Computed values

According to DFT (PBEsol), orthorhombic KCuCdS2 (space group Cmme) has a conventional cell volume of 472.5 Å³ and a number of atoms in the cell of 20.
According to DFT (PBE), δ-WN has a unit-cell volume of 20.69 Å³, a number of formula units Z of 1 and a volume per atom of 10.34 Å³.
At the Stillinger-Weber (force field) level, Cd2Zn3Se3Te2 (space group R3m) shows a unit cell volume (hexagonal axes) of 803.7 Å³ and a number of formula units Z of 3.
According to DFT (r2SCAN), tetragonal InGa2AlAs4 (space group I-4) has a cell volume of 385.5 Å³ and a number of formula units Z of 2.